{"formula": "Sc2Zn3Ga3", "sg": "Pmmm", "xc": "r2SCAN", "⟨ε2^inter⟩ (800–2500 nm)": 26}
{"formula": "SrAuSb", "sg": "P-6m2, No. 187", "xc": "r2SCAN+rVV10", "⟨ε2^inter⟩ (800–2500 nm)": 7.6}
{"formula": "AgAu5", "sg": "P4/mmm, No. 123", "xc": "r2SCAN", "⟨ε2^inter⟩ (800–2500 nm)": 5.5}
{"formula": "Nb5Pt3O", "sg": "P63/mcm", "xc": "r2SCAN", "⟨ε2^inter⟩ (800–2500 nm)": 54}
{"formula": "LaRuZn", "sg": "P21/c", "xc": "r2SCAN", "⟨ε2^inter⟩ (800–2500 nm)": 38}
{"formula": "ZrCuInGa", "sg": "Pmmm, No. 47", "xc": "r2SCAN", "⟨ε2^inter⟩ (800–2500 nm)": 20}
{"formula": "InNb3S6", "sg": "P6_3/mcm, No. 193", "xc": "r2SCAN", "⟨ε2^inter⟩ (800–2500 nm)": 7.0}
{"formula": "YHfRh", "sg": "Imma, No. 74", "xc": "r2SCAN", "⟨ε2^inter⟩ (800–2500 nm)": 33}
{"formula": "TmNiAl", "sg": "P-62m, No. 189", "xc": "r2SCAN", "⟨ε2^inter⟩ (800–2500 nm)": 31}
{"formula": "ThGe2", "sg": "Cmcm, No. 63", "xc": "r2SCAN", "⟨ε2^inter⟩ (800–2500 nm)": 40}
{"formula": "ZrIrGe", "sg": "Pnma, No. 62", "xc": "r2SCAN", "⟨ε2^inter⟩ (800–2500 nm)": 19}
{"formula": "CuPdPtSe4", "sg": "Imma, No. 74", "xc": "r2SCAN", "⟨ε2^inter⟩ (800–2500 nm)": 17}
{"formula": "MgPd6Ag2", "sg": "P42/mnm", "xc": "r2SCAN", "⟨ε2^inter⟩ (800–2500 nm)": 40}
{"formula": "Sc2Ni3Si2", "sg": "Pbam", "xc": "r2SCAN", "⟨ε2^inter⟩ (800–2500 nm)": 27}
{"formula": "MgAu2ZnAl", "sg": "P3m1, No. 156", "xc": "r2SCAN", "⟨ε2^inter⟩ (800–2500 nm)": 13}
{"formula": "ScZrInGa", "sg": "P4mm, No. 99", "xc": "r2SCAN", "⟨ε2^inter⟩ (800–2500 nm)": 27}
{"formula": "BaCu5AgP2", "sg": "P4/mmm", "xc": "r2SCAN", "⟨ε2^inter⟩ (800–2500 nm)": 13}
{"formula": "Ba2Au15In2", "sg": "R-3m, No. 166", "xc": "r2SCAN", "⟨ε2^inter⟩ (800–2500 nm)": 43}
{"formula": "Hf6C5", "sg": "C2/m, No. 12", "xc": "r2SCAN", "⟨ε2^inter⟩ (800–2500 nm)": 16}
{"formula": "Sc3Cu4Si4", "sg": "Immm, No. 71", "xc": "r2SCAN", "⟨ε2^inter⟩ (800–2500 nm)": 21}